At the MACE-MPA-0 (machine-learned potential) level, ZrTiCo2Cu2In2 (space group P-4m2) shows a lowest zone-center optical phonon frequency (negative if imaginary) of 44.74 cm^-1. According to r²SCAN+U, CrWF6 (space group R32) has a calculated density of 5.63 g/cc and an energy above the convex hull of competing phases of 6 meV/atom. According to r²SCAN, CuK2O6Pt2 (space group C2/m) has a dNN(Cu–O) of 1.98 angstrom, a dNN(Pt–O) of 2.03 angstrom and a dNN(K–O) of 2.65 angstrom. At the r²SCAN level, Be3Cd4O12SSi3 (space group P-43n) (T = 600 K) shows a lattice heat conductivity of 3.5 W m-1 K-1, a monoisotopic lattice thermal conductivity of 3.5 W m-1 K-1, a κph with boundary scattering for 100 nm grains of 2.3 W m-1 K-1, a lattice component of thermal diffusivity of 1.3 mm²/s, a CV/V of 2.75 MJ/(m³ K) and a heat-capacity-weighted anharmonic phonon linewidth as a percentage of frequency of 2.9.